DFT results

Crystal	Symmetry	Method	Remark	Bulk over shear modulus	Longitudinal sound speed [km/s]	Transverse sound speed [km/s]	Mean sound speed [km/s]	Debye temperature [K]	Minimum lattice thermal conductivity [W/(m K)]
orthorhombic TiNiRuRh	Pmmm	DFT-r2SCAN	metallic, and in good metals electrons carry most of the heat	2.21	6.31	3.36	3.75	473	1.3